1. KNaMoO$_{2}$F$_{4}$ (P4/nmm, #129), n-type carriers: r2SCAN + spin-orbit coupling (remark: The electrons are so heavy that they may hop rather than move in bands, which the calculation assumes) Seebeck coefficient at 300 K and a carrier concentration of 1e+18 cm⁻³ -779 μV/K, Seebeck coefficient at 300 K and a carrier concentration of 1e+19 cm⁻³ -581 μV/K, Seebeck coefficient at 300 K and a carrier concentration of 1e+20 cm⁻³ -382 μV/K, Seebeck coefficient at 300 K and a carrier concentration of 1e+21 cm⁻³ -183 μV/K
2. C$_{10}$H$_{10}$Fe$_{2}$O$_{6}$Se$_{2}$Sn (P$\bar{1}$, #2): r2SCAN+rVV10 average Bader volume of Fe 10.0 Å^3, average Bader volume of Sn 19.1 Å^3, average Bader volume of H 6.9 Å^3, average Bader volume of C 11.5 Å^3, average Bader volume of O 19.9 Å^3, average Bader volume of Se 26.8 Å^3
3. potassium actinium rhenium nitride (K$_{2}$AcReN$_{4}$) (I$\bar{4}$, #82): r²SCAN average Bader volume of K 21.5 Å^3, average Bader volume of Ac 26.8 Å^3, average Bader volume of Re 13.7 Å^3, average Bader volume of N 20.8 Å^3
4. lanthanum palladium copper phosphide (La$_{2}$Pd$_{4}$CuP$_{3}$) (P$\bar{4}$m2, #115): r²SCAN La 5d partial density of states at the Fermi level per eV per La atom 0.41, La 4f partial density of states at the Fermi level per eV per La atom 0.083, Pd 4d partial density of states at the Fermi level per eV per Pd atom 0.26, Cu 3d partial density of states at the Fermi level per eV per Cu atom 0.090, P 3p partial density of states at the Fermi level per eV per P atom 0.35
5. orthorhombic NaMnO$_{2}$, calculated at 600 K: r2SCAN+U cubic-to-harmonic force ratio in percent at classical thermal displacements 22, four-phonon share of heat-carrying phonon scattering in per cent 26, coherence contribution to lattice thermal conductivity in percent 10
6. C$_{15}$H$_{7}$NO$_{3}$S (P$\bar{1}$, #2): r2SCAN+rVV10 E$_{hull}$ 426 meV per atom, energy of cohesion 5.46 eV/atom, calculated density 1.64 g/cm3
7. wurtz-stannite Cu$_{2}$ZnSiS$_{4}$, Cr on the Si site, 1/4 substitution: r²SCAN net spin magnetic moment per cell 2 μB, highest spin moment of any atom 2.255 μB
8. tetragonal PbClF(001) covered by orthorhombic CoAsS(010): r2SCAN+rVV10 interface separation energy 0.84 J/m^2, d$_{min}$ (film–substrate) 2.43 Å, interfacial dipole 0.28 eV
9. intermetallic CoNiAgCu (Pmm2, #25), uniaxially strained by -0.5% along [001]: HSE06 magnetization M 0.7 μB/atom
10. Ca2ScHfSb4 (P2/m): r2SCAN+rVV10 bulk modulus 58 GPa
11. iron titanium germanide (Fe$_{2}$TiGe) (P4/mmm, #123): HSE06 calculated bandgap energy 0.0 eV
12. intermetallic TaNb (Cmmm, #65): r²SCAN bulk modulus 189 GPa
13. scandium tungsten oxide (ScWO$_{4}$) (Cmmm, #65): Boltzmann equation in r2SCAN+U (remark: without scattering by spins) lattice thermal conductivity anisotropy κ$_{max}$/κ$_{min}$ at 300 K (r2SCAN+U) 2.26, lowest directional κ$_{L}$ at 300 K (r²SCAN+U) 14.08 W m-1 K-1, κ$_{l}$,avg (300 K, phonon BTE, r2SCAN+U) 20.68 W m-1 K-1
14. Zr$_{4}$C$_{3}$O (C2/m, #12): r²SCAN calculated density 6.73 g/cm3, energy relative to competing phases 6 meV per atom, energy of cohesion 7.58 eV/atom, density of states at the Fermi energy 0.25 per eV per atom
15. Sc4GeSiN2 (P-6m2): r²SCAN elastic stiffness C11 240 GPa, elastic stiffness C12 68.4 GPa, elastic stiffness C13 78.3 GPa, elastic stiffness C33 268 GPa, elastic stiffness C44 98.7 GPa
16. C$_{4}$H$_{4}$BrN$_{2}$O$_{3}$Rb (P2$_{1}$/c, #14): r2SCAN+rVV10 magnitude of e²qQ/h at the Br site 36.5 MHz, highest-frequency Br NQR line 19.6 MHz
17. AgAl$_{3}$P$_{2}$Se$_{2}$ (P$\bar{4}$m2, #115): PET-OMAD-S (machine-learned potential) lowest zone-center optical phonon frequency (negative if imaginary) 45.61 cm⁻¹, κ$_{l}$,avg (300 K) 3.004 W m-1 K-1, κ$_{lat}$ ⊥ c at 300 K 4.039 W m-1 K-1, phonon thermal conductivity along the c-axis at 300 K 0.933 W m-1 K-1, directionally averaged lattice thermal conductivity at 300 K without isotope scattering 3.033 W m-1 K-1
18. quadruple perovskite SrCu$_{3}$Fe$_{4}$O$_{12}$, (211) slab, O-terminated, with O beneath and, on the other side, O-terminated, with O and SrCuFe$_{2}$ beneath: r²SCAN surface energy γ̄ (mean of top and bottom surfaces) 1.22 J/m^2, half the trace of the mean surface stress tensor (tensile positive) 0.3 N/m
19. YGaI (P-3m1): HSE06 + spin-orbit coupling thermopower S (undoped, a direction, 300 K) -78 μV/K, thermopower S (undoped, a direction, 600 K) -96 μV/K, thermopower S (undoped, a direction, 900 K) -99 μV/K, undoped c-axis Seebeck coefficient at 300 K 43 μV/K, undoped c-axis Seebeck coefficient at 600 K 55 μV/K, undoped c-axis Seebeck coefficient at 900 K 51 μV/K
20. KSnSe$_{2}$S (P$\bar{1}$, #2): r²SCAN average ε$_{∞}$ 5.441, polarization-averaged long-wavelength refractive index 2.333
21. Sc$_{6}$As$_{2}$TeS$_{3}$ (C2/m, #12): r²SCAN electronic density of states N(E$_{F}$) with SO coupling 0.39 per eV per atom
22. InAlAs2 (R3m): r2SCAN+rVV10 K/G 1.92, longitudinal sound velocity 4.90 km s⁻¹, speed of sound (transverse waves) 2.72 km s⁻¹, mean sound velocity v$_{m}$ 3.03 km s⁻¹, Debye characteristic temperature 307 K, minimum lattice thermal conductivity κ$_{min}$ 0.67 W m-1 K-1
23. La3Ru2Sn2 (Immm): r²SCAN real part of the relative permittivity at 633 nm 3.3, imaginary part of the dielectric function at 633 nm 15
24. Ti$_{2}$CrNiRh$_{2}$Al$_{2}$ (P$\bar{4}$m2, #115): r2SCAN + spin-orbit coupling titanium orbital moment m$_{orb}$ for S ∥ c -0.003 μB, nickel orbital moment m$_{orb}$ for S ∥ c 0.029 μB, local orbital moment on Ti for spin quantisation along the a axis -0.002 μB, local orbital moment on Ni for spin quantisation along the a axis 0.028 μB
25. B1 MgTe, +1.5% biaxial strain parallel to (111): WC+SOC (remark: doubtful: the gap is so narrow that the bands may be crossed or inverted) calculated bandgap energy 0.1 eV; vs measured: unstrained MgTe (phase not stated): band gap = 3.49 eV
26. ZnCO$_{3}$ (Pnma, #62): HSE06 calculated bandgap energy 5.9 eV
27. Cs2CaSnCl6 (Fm-3m), 119Sn Mössbauer spectrum: r2SCAN+rVV10 Sn isomer shift δ (vs. CaSnO$_{3}$ or SnO$_{2}$) 4.43 mm/s, Sn quadrupole splitting 0.00 mm/s
28. Al$_{7}$Ti$_{8}$SbN$_{16}$ (P$\bar{1}$, #2), (301) slab: r²SCAN surface energy 1.1 J/m^2
29. potassium cadmium zinc bromide (KCdZnBr$_{5}$) (C2/c, #15): r2SCAN+rVV10 E$_{hull}$ 26 meV per atom, energy of cohesion 2.68 eV/atom, calculated density 4.15 g/cm3
30. tetragonal Ag$_{2}$CdI$_{4}$ (I$\bar{4}$2m, #121), +2.4% biaxial strain parallel to (100): HSE06 calculated bandgap energy 2.9 eV
31. π-SmBO$_{3}$ (C2/c, #15), (31$\bar{1}$) slab: r²SCAN surface energy 0.9 J/m^2
32. Ag$_{2}$BeGeSe$_{4}$ (I$\bar{4}$, #82): r2SCAN + spin-orbit coupling (remark: The undoped crystal's own electrons and holes change the coefficient by 10 μV/K or more up to 10¹⁸ per cm³ at 900 K, and the second set's often at heavier doping and lower temperature too. Those values hang on the gap, and on giving electrons and holes the same relaxation time. r2SCAN usually makes a gap too narrow. HSE06 gives these bands a gap of 1.63 eV) intrinsic S at 600 K -642 μV/K, intrinsic S at 900 K -437 μV/K